Within PBEsol+DMFT, the (11-20) surface of CoCu6Al (space group R-3m) (4.0 Å film) is found to have a γ of 35.768 mJ/(mol K²).

ScCo2Sn (space group Fm-3m, cubic) (-1.5% biaxial strain in the (001) plane) was studied in PBEsol+DMFT, where its γ equals 30.216 mJ/(mol K²).

Within PBEsol+DMFT, TiNiCo2 (space group P4/mmm, tetragonal) (on the lattice of TiRhCo2) is found to have a γ of 25.404 mJ/(mol K²).

CoNi3 (space group Pmmn) was studied in PBEsol+DMFT, where its γ equals 105.08 mJ/(mol K²).

Within PBEsol+DMFT, VCo (space group Pm-3m, cubic) is found to have a γ of 28.86 mJ/(mol K²).

Within PBEsol+DMFT, Co5Si(110) surface (space group P4/mmm, tetragonal) (3.6 Å film) is found to have a γ of 195.48 mJ/(mol K²).

Within PBEsol+DMFT, Ti2FeCoSb2 (space group R3m, rhombohedral) is found to have a γ of 41.124 mJ/(mol K²).

Ti4N (space group Pm-3m) (on the lattice of Zr4N) was studied in PBEsol+DMFT, where its γ equals 25.085 mJ/(mol K²).

Ti3TaTl2C2 (space group P3m1, trigonal) (at 1.5 GPa) was studied in PBEsol+DMFT, where its γ equals 8.288 mJ/(mol K²).

LiPt4PdSb (space group P4/mmm, tetragonal) was studied in PBEsol+DMFT, where its γ equals 9.961 mJ/(mol K²).

Gd2MnFe2 (space group Immm) (at 7.5 GPa) was studied in PBEsol+DMFT, where its γ equals 19.920 mJ/(mol K²).

CrW2 (space group C2/m, monoclinic) was studied in PBEsol+DMFT, where its γ equals 4.551 mJ/(mol K²).

Y2Cr3Al (space group R-3m) was studied in PBEsol+DMFT, where its γ equals 43.596 mJ/(mol K²).

Within PBEsol+DMFT, NbMoMgC (space group P-3m1) (on the lattice of NbMoInC) is found to have a γ of 8.072 mJ/(mol K²).

MoSi3C4 (space group Pmm2, orthorhombic) (Pm order) was studied in PBEsol+DMFT, where its γ equals 8.704 mJ/(mol K²).

YFe2C2 (space group I4/mmm, tetragonal) was studied in PBEsol+DMFT, where its γ equals 5.915 mJ/(mol K²).